Calculated properties

## half-Heusler SnPtTi (space group F$\bar{4}$3m, No. 216)
r²SCAN results
conventional cell volume: 237.5 Å³
number of formula units Z: 4

## LiNbO3-type ZnSnO3 (space group R3c)
r2SCAN+rVV10 results
conventional cell volume (hexagonal axes, Z = 6): 334.5 Å³